First-principles data

r2SCAN+SOC run on AgAsSe2 in R-3m (remark: The undoped crystal's own electrons and holes change the coefficient by 10 μV/K or more up to 10¹⁹ per cm³ at 300 K, up to 10²⁰ at 600 K and up to 10²⁰ at 900 K, and the second set's often at heavier doping and lower temperature too. Those values, of which some even have their sign reversed, hang on the gap, and on giving electrons and holes the same relaxation time. r2SCAN usually makes a gap too narrow. HSE06 gives these bands a gap of 0.36 eV) finished: 300 K thermoelectric power (TEP) without doping = -39 μV/K, 600 K thermoelectric power (TEP) without doping = -20 μV/K, 900 K thermoelectric power (TEP) without doping = -21 μV/K